According to DD-RSH-CAM, Co on C's site in 3C-SiC (space group F-43m) (remark: further charges may be stable) has a ZPL (e⁻ capture at q = +3) of 1.79 eV, a Franck–Condon relaxation energy on electron trapping by the +3 charge state of 0.29 eV, an average phonon energy ⟨ħω⟩ for electron trapping at a defect of charge +3 of 80 meV, a S (Huang–Rhys, lower bound) for e⁻ capture at q = +3 of 3.6, a classical energy barrier to non-radiative electron capture by the defect in charge state +3 of 1.98 eV and an emission peak energy for radiative electron capture in charge state +3 of 1.50 eV.